Calculated properties

Task: estimate the r2SCAN+rVV10 result for RbBS2 (#160).
Answer: ρ 2.34 g cm⁻³, E_hull (compound itself excluded from the hull) 95 meV/atom and cohesive energy (E_coh) 4.24 eV/atom

Q: What does DFT-PBEsol give for θ-Al2O3 (C2/m) (+1% uniaxial strain along [001])?
A: The low-frequency dielectric constant is 8.9.
Measurements on unstrained Al2O3 (R-3c) find a static permittivity of 9.7 (at 10 GHz, substrate).